Calculated properties

columbite magnesium niobate, free carriers (electrons) by HSE06 with spin–orbit coupling (remark: The electrons are so heavy that they may hop rather than move in bands, which the calculation assumes) → maximum S²σ/τ at 300 K 11 ×10¹⁰ W/(m K² s), maximum S²σ/τ at 900 K 11 ×10¹⁰ W/(m K² s)
L12 Ni₃Ti (Pm-3m, #221) by DFT-PBEsol → frequency of the lowest Γ-point optical mode (negative values denote imaginary frequencies) 206.4 cm^-1, electron-phonon coupling constant λ 0.093, electron mean free path at 300 K 35.16 nm
CrRh4Pt4 (I4/mmm) by DFT-r2SCAN → plasma energy ħω_p 6.12 eV, r.m.s. Fermi speed 4.44 ×10⁵ m/s, ρ·λ 6.29 ×10⁻¹⁶ Ω m², minimum plasma frequency 5.96 eV, plasma frequency along the direction where it is highest 6.45 eV, resistivity scaling figure of merit ρλ for the best axis 5.67 ×10⁻¹⁶ Ω m²
interface between a-Si₀.₉Al₀.₁O₁.₉₅ and InAlAs₂ by r2SCAN with hybrid band edges (remark: a learned potential made the glass; this method failed its lab check) → conduction band offset (barrier for electrons) 3.741 eV, valence band offset (barrier for holes) 4.214 eV
Fe₅Mo (C2/m, #12), on the lattice of MoCr5 by PET-OMat-S (machine-learned potential) → frequency of the lowest Γ-point optical mode (negative values denote imaginary frequencies) 154.9 cm^-1
CdCuAgSiS₄ (I-4, #82) by DFT-r2SCAN → pressure coefficient of the band gap dE_g/dP 51.2 meV/GPa, calculated band gap volume deformation potential -3.72 eV, calculated dE_g^dir/d ln V -3.72 eV, bulk modulus of elasticity 72.6 GPa
TiW3N4 (Pm-3m) by DFT-r2SCAN → ρ 13.64 g/cc, energy of cohesion 6.28 eV atom⁻¹, DOS at EF 0.58 per eV per atom
Al₃PdCa₂ (P6₃/mmc, #194) by DFT-r2SCAN → stiffness matrix element C11 137 GPa, stiffness matrix element C12 34.9 GPa, stiffness matrix element C13 40.1 GPa, stiffness matrix element C33 156 GPa, stiffness matrix element C44 52.1 GPa
GaCuPt₂ (P4/mmm, #123) by DFT-HSE06 → density of states within about 0.4 eV of the Fermi energy 0.186 states/eV per atom
Fe₆ScP₄ (P-6m2, #187) by DFT-r2SCAN → maximum integrated spin magnetization within an atomic sphere 2.24 μ_B
WO3 (P-421c) by r2SCAN+rVV10 → total magnetic moment per atom 0.00 Bohr magnetons per atom
Li2AgI3 (Cmc21), Te on I's site by r2SCAN+rVV10, against HSE06's band edges → donor level below the CBM 3.74 eV, acceptor ionisation energy (EA − EV) 1.73 eV, depth of the defect's deepest level from the nearer band edge 1.73 eV, acceptor-related photoluminescence band maximum ħω_max 2.11 eV, classical capture barrier 2.86 eV
Sr2(CN2)Cl2 (C2/m), N vacancy by r2SCAN with HSE06 band edges → 0–0 transition energy for hole capture starting from charge state 0 4.09 eV, Franck-Condon shift dFC for capture of a hole by a center of charge 0 1.07 eV, average phonon energy for hole capture in charge state 0 100 meV, classical nonradiative hole-trapping barrier (defect charge 0 before capture) 2.12 eV, free-to-bound emission peak (radiative hole capture, initial q = 0) 3.02 eV, free-to-bound emission linewidth at 300 K (hole capture in charge state 0) 0.79 eV
NbAg8 (I4/mmm) by DFT-r2SCAN → bulk modulus B0 110 GPa
PtNiIr₂Ca₄N₄ (Fmmm, #69) by PET-OMat-S (machine-learned potential) → ΔHf -0.70 eV atom⁻¹
Immm Ti3B4(001) on Cmcm BaPdS2(110) by r2SCAN+rVV10 → shortest nearest-neighbor distance across the interface 1.92 angstrom, interface dipole barrier 0.69 eV
BaSrGaSbO6 (F-43m) by r2SCAN+rVV10 → atomic volume 12.5 Å³/atom
crystalline Ta₃MoN₄/a-HfO₂, with 2 interfacial O atoms per nm² by DFT-r2SCAN (remark: a learned potential made the glass; this method failed its lab check) → effective work function 4.022 eV
TiTaInC (P-6m2) by PET-OMAD-S (machine-learned potential) → G_VRH 92.22 GPa, Young's modulus (Voigt–Reuss–Hill average) 228.4 GPa, C11 265.7 GPa, C12 71.59 GPa, C13 94.18 GPa, C33 259.3 GPa
AuPd₂Mo (P4/mmm, #123) by PBEsol with spin–orbit coupling → ΔSC 0.021 meV, relative spread of the superconducting gap 310 %, London penetration depth λL 37 nm, coherence length 4600 nm, electronic heat capacity coefficient renormalised by electron-phonon coupling 7.4 mJ/(K² mol of formula units), Fermi-level density of states g(EF) summed over spin 0.57 per eV per atom
Mn7Co (Im-3m) by DFT-r2SCAN → stiffness matrix element C11 126 GPa, stiffness matrix element C12 71.0 GPa, stiffness matrix element C44 95.5 GPa
ZnNaK₂H₅ (I4/mcm, #140) by DFT-HSE06 → calculated lowest direct bandgap 4.12 eV, calculated electronic band gap Eg with SOC included 4.04 eV
ScAu/O-terminated diamond(110) Schottky contact by DFT-r2SCAN → interface energy per unit area -3.15 J m-2
cubic C(100) with a cubic CaS(100) overlayer by r2SCAN+rVV10 → shortest nearest-neighbor distance across the interface 1.83 angstrom